Crystal & Space group & Method & Result \\
\hline
Pb$_3$HgSTe$_3$ & Pm, monoclinic & r2SCAN-L & unit cell volume (8 atoms) 305.6 Å³ \\
KNbOI$_4$ & C2, monoclinic & optB86b-vdW & unit cell volume (14 atoms) 454.0 Å³; volume per atom 32.43 Å³ \\
Cs$_2$BaI$_4$ & Fd$\bar{3}$m, cubic & PBE & unit cell volume 3762 Å³; number of atoms in the cell 56 \\
Sc$_2$Mg$_3$Ru & P4/mmm, tetragonal & r2SCAN & unit cell volume 125.8 Å³; number of formula units Z 1; volume per atom 20.96 Å³ \\
Si2CGe & Pmn21 & PBEsol & unit cell volume 117.3 Å³; number of formula units Z 2 \\
Ba$_3$Sn$_2$PbO$_9$ & P$\bar{3}$m1, trigonal & r2SCAN & unit cell volume (Z = 1) 219.5 Å³; volume per atom 14.63 Å³ \\
Ge5Sn & Imm2 & PET-OMat-S (machine-learned potential) & unit cell volume 311.0 Å³; number of atoms in the cell 12 \\
GeSn$_2$Si & Cm, monoclinic & HSE06 & unit cell volume 472.1 Å³; number of formula units Z 4; volume per atom 29.51 Å³ \\